- thallium(I) astatide (TlAt) [Fm$\bar{3}$m]: optB88-vdW volume of the conventional unit cell (8 atoms) 368.5 Å³
- Cd2Zn2STe2Se [Pm]: HSE06 volume of the conventional unit cell 224.2 Å³, number of atoms in the cell 8, volume per atom 28.03 Å³